Calculated properties

formula & space group & functional & result \\
\hline
Ba$_3$InCl$_3$F$_6$ & P6$_3$/m, No. 176 & r2SCAN meta-GGA & unit-cell volume (26 atoms) 529.1 Å³ \\
Y$_3$Cu$_2$ & Cmmm, No. 65 & SOGGA & unit cell volume 230.0 Å³; number of atoms in the cell 10; volume per atom 23.00 Å³ \\
Sc$_2$AsPO$_8$ & I$\bar{4}$m2, No. 119 & GGA-PBEsol & unit cell volume 265.4 Å³; number of atoms in the cell 24; volume per atom 11.06 Å³ \\
AsTe$_2$O$_6$F & Pmn2$_1$, No. 31 & r2SCAN+D4 & volume of the unit cell 306.4 Å³; number of formula units Z 2; volume per atom 15.32 Å³ \\
PdTe2 & P-3m1 & GGA-PBEsol & unit cell volume 71.62 Å³; number of formula units Z 1 \\
Au$_2$Ag$_2$Ga & C2/c, No. 15 & GGA-PBEsol & unit cell volume 331.4 Å³; number of atoms in the cell 20 \\
BaSrAg2Sn12 & I4/mmm & r2SCAN meta-GGA & conventional cell volume 965.2 Å³; number of atoms in the cell 32; volume per atom 30.16 Å³ \\
SnZrSe$_2$Te$_2$ & C2/m, No. 12 & HSE06+D3(BJ) & unit cell volume 323.4 Å³; number of atoms in the cell 12 \\
CrSnO2 & P63/mmc & HISS & volume of the unit cell 104.4 Å³; number of formula units Z 2; volume per atom 13.05 Å³ \\
AuCu$_5$ & Cmmm, No. 65 & r2SCAN meta-GGA & unit cell volume 150.2 Å³; number of atoms in the cell 12; volume per atom 12.52 Å³ \\
cobalt(II) telluride (CoTe) & P6$_3$/mmc, No. 194 & DFT-LDA & unit cell volume 64.78 Å³; number of formula units Z 2 \\
AgZnAl & P3m1, No. 156 & r2SCAN meta-GGA & conventional cell volume 94.68 Å³; number of formula units Z 2 \\